Simulation summary

Crystal  Symmetry  Theory  Result
La3GdW6O24  P1, no. 1  HSEsol  unit cell volume 494.0 Å³; number of atoms in the cell 34
K7Ba5Cu7O12  P-1  r²SCAN+U  unit-cell volume 1221 Å³; number of atoms in the cell 62; volume per atom 19.70 Å³
Ca2ZnSn2  C2/m  SevenNet-l3i5 (machine-learned potential)  unit cell volume (20 atoms) 538.3 Å³
LaMnCoGe  R3m, no. 160  PET-OMat-S (machine-learned potential)  conventional cell volume (hexagonal axes) 231.9 Å³; number of formula units Z 3
Al3GaTe2SeS  Cm  rVV10  volume of the conventional unit cell (16 atoms) 453.3 Å³; volume per atom 28.33 Å³
Ba4LuMn3O12  R-3m, no. 166  r²SCAN+U  cell volume V (hexagonal axes) 819.6 Å³; number of atoms in the cell 60
CdGePSb  C2, no. 5  DFT (PBEsol)  unit cell volume (16 atoms) 419.8 Å³
Sc6As2S  C2/m, no. 12  r2SCAN meta-GGA  cell volume (18 atoms) 366.4 Å³
Ge2SiO6  Cmc21, no. 36  r²SCAN+rVV10  conventional cell volume (36 atoms) 385.9 Å³; volume per atom 10.72 Å³
RuPt2Cd  P4/mmm, no. 123  DFT (PBEsol)  unit cell volume (4 atoms) 61.51 Å³
Ga4As3P  P-43m, no. 215  DFT-LDA  unit-cell volume (8 atoms) 173.9 Å³; volume per atom 21.74 Å³
CaMg2BiAs  P3m1, no. 156  PET-OMAD-S (machine-learned potential)  volume of the conventional unit cell 130.5 Å³; number of atoms in the cell 5
AgInGa2As2S2  Pmm2, no. 25  HSE06 hybrid DFT  unit cell volume (Z = 2) 381.3 Å³; volume per atom 23.83 Å³
ScIr3B2  P6/mmm, no. 191  r²SCAN+SOC  unit cell volume (Z = 1) 77.04 Å³; volume per atom 12.84 Å³
GeSi2C2Sn  Imm2  PET-OMAD-S (machine-learned potential)  volume of the conventional unit cell 180.4 Å³; number of formula units Z 2
BaPtGa3  I4mm, no. 107  SevenNet-l3i5 (machine-learned potential)  cell volume V 227.5 Å³; number of atoms in the cell 10